Calculated properties

| Formula | Symmetry | Method | Remark | Result |
|---|---|---|---|---|
| HfSi on amorphous ZrO2 | - | DFT (r2SCAN) | a learned potential made the glass | Φm of the separated electrode 3.62 eV; work of adhesion Wad for rigid separation 2.78 J/m² |
| La5Co2Al3 | Cmcm | DFT (r2SCAN) | elastically unstable | density 5.82 g/cm³ |